formula, space group, system, theory, result
V₂MgF₁₂, "R3̄, no. 148", -, r2SCAN+U+rVV10, modulus of elasticity in shear 19 GPa; Young's modulus E 46 GPa
potassium tetrathionate (KS₂O₃), "Cc, no. 9", "F replacing O, 4a (0.12, 0.06, 0.44), allowed μi giving the lowest defect ΔHf", r2SCAN with HSE06 band edges, formation energy ΔEf with the Fermi level at the center of the bandgap 1.41 eV
AgCuZrMg, "F4̄3m, no. 216", lattice fixed to that of MgZrAuAg, DFT-HSE06, density of electronic states g(E) within roughly 0.2 eV on either side of the Fermi level 0.381 states/eV per atom; average vF 5.595 10⁵ m/s
HfCs₂Br₄F₂, "I4/mmm, no. 139", -, r2SCAN+rVV10, calculated Eg (direct) 3.76 eV; calculated Eg (with SOC) 3.71 eV